Compound & Space group & System & Method & Result \\
\hline
Ta2Co3NiSi4 & P-4m2, No. 115 & - & PBEsol+DMFT & largest lasting moment of a d shell in the paramagnet 0.284 μB; largest instantaneous moment of a d shell 1.341 μB; mass enhancement of the quasiparticles 1.286 \\
Cu2CrSiSe4 & Fmm2, No. 42 & - & PBEsol+DMFT & largest lasting moment of a d shell in the paramagnet 4.442 μB; largest instantaneous moment of a d shell 4.510 μB \\
ZrMoGe(100) & Pnma, No. 62 & 3.5 Å film & PBEsol+DMFT & largest lasting moment of a d shell in the paramagnet 0.160 μB; largest instantaneous moment of a d shell 1.811 μB; mass enhancement of the quasiparticles 1.084 \\
CrPt6Bi & P4/mmm, No. 123 & - & PBEsol+DMFT & largest lasting moment of a d shell in the paramagnet 3.900 μB; largest instantaneous moment of a d shell 4.056 μB \\